DFT results

Calculations on NaLiInF5 (sodium lithium indium fluoride) (C2/c) with r2SCAN shifted to the HSE06 gap yield a threshold energy for direct absorption of 1 per micrometer of 7.57 eV, a theoretical energy difference ΔE (absorption onset minus band gap) of 0.31 eV, a threshold energy for direct absorption of 10 per micrometer of 8.04 eV, an α_dir(589 nm) of 0.00 per μm and a theoretical maximum power conversion efficiency of a 0.5 μm thick solar cell from direct absorption of 0.0 %.